Computed values

Compound & Space group & Theory & Remark & Result \\
\hline
amorphous 44.5Ta$_{2}$O$_{5}$-43.8TiO$_{2}$-11.7Bi$_{2}$O$_{3}$ (mol%) & - & r2SCAN+rVV10 & a learned potential made the glass & volumetric mass density 6.937 g/cm³; Young modulus 85.2 GPa; mean cation coordination number 5.55; mean bond length 2.004 Å; per-atom formation energy -2.91 eV/atom \\
LaCu$_{9}$Ga$_{2}$ intermetallic & No. 141 & r2SCAN meta-GGA & - & ρ$_{calc}$ 8.36 g/cm³; formation energy ΔE$_{cp}$ relative to the most competing phases 35 meV/atom; cohesive energy 3.89 eV/atom; density of states at the Fermi level 0.46 per eV per atom \\